Simulation summary

According to vdW-DF-cx, Ta3NbSe2 (space group P4mm, No. 99) has a unit-cell volume (6 atoms) of 110.5 Å³.
At the r²SCAN+rVV10 level, Ta2AsSe2 (space group R3m, No. 160) shows a unit cell volume (hexagonal axes, 15 atoms) of 299.5 Å³.
At the DFT-r2SCAN level, Li2V6C11 (space group Fmmm) shows a conventional cell volume (152 atoms) of 1518 Å³ and a volume per atom of 9.990 Å³.
At the SevenNet-0 (machine-learned potential) level, Y2ScAg (space group P4/mmm, No. 123) shows a cell volume (4 atoms) of 108.6 Å³.
According to RPBE, Rb2AgVS4 (space group Fddd, No. 70) has a cell volume V of 2101 Å³ and a number of atoms in the cell of 64.
According to rev-vdW-DF2, HfTiSnS6 (space group P3m1) has a unit cell volume (9 atoms) of 192.0 Å³ and a volume per atom of 21.34 Å³.
At the r²SCAN+U level, TiV3O8 (space group Cc, No. 9) shows a unit cell volume (48 atoms) of 556.8 Å³.
At the DFT-r2SCAN level, Zr3WRe5 (space group R-3, No. 148) shows a unit cell volume (hexagonal axes, 108 atoms) of 1899 Å³ and a volume per atom of 17.58 Å³.
At the DFT-r2SCAN level, Ni2V4O9 (space group Cc, No. 9) shows a cell volume of 582.0 Å³, a number of atoms in the cell of 60 and a volume per atom of 9.700 Å³.
At the revTPSS level, ilmenite-type LiTaO3 (space group R-3, No. 148) shows a conventional cell volume (hexagonal axes) of 338.0 Å³ and a number of formula units Z of 6.
According to r²SCAN+U, BaLaFeNbO6 (space group I-4, No. 82) has a unit-cell volume (Z = 2) of 268.6 Å³ and a volume per atom of 13.43 Å³.
According to PET-OMat-S (machine-learned potential), Ti2FeIr2CuGa2 (space group I222, No. 23) has a volume of the conventional unit cell of 445.2 Å³ and a number of atoms in the cell of 32.